DFT results

DFT-r2SCAN predicts that intermetallic Mn2AuGa (I4/mmm, #139) has a cell volume V (Z = 2) of 126.1 Å³.
DFT-r2SCAN gives ordered In1.5Al1.5NAs2 (P3m1, #156) a cell volume V of 251.6 Å³, a number of atoms in the cell of 12 and a volume per atom of 20.97 Å³.
DFT-HSE06 gives GeSi4C5 (Imm2, #44) a cell volume V of 211.6 Å³ and a number of formula units Z of 2.
r²SCAN+rVV10 gives YBiO (yttrium bismuth oxide) (P4/nmm, #129) a cell volume V (72 atoms) of 1605 Å³ and a volume per atom of 22.29 Å³.
DFT-HSE06 predicts that Sc2GeSe4 (P-1) has a cell volume V of 339.9 Å³ and a number of formula units Z of 2.
SevenNet-0 (machine-learned potential) predicts that CdZn5O6 (R3) has a cell volume V (hexagonal axes) of 471.3 Å³, a number of formula units Z of 3 and a volume per atom of 13.09 Å³.
r²SCAN+rVV10 gives C12H11ClO4S (P-1, #2) a cell volume V of 596.2 Å³, a number of atoms in the cell of 58 and a volume per atom of 10.28 Å³.
r²SCAN+rVV10 gives In2GeSe2 (R3m, #160) a cell volume V (hexagonal axes) of 844.2 Å³ and a number of formula units Z of 6.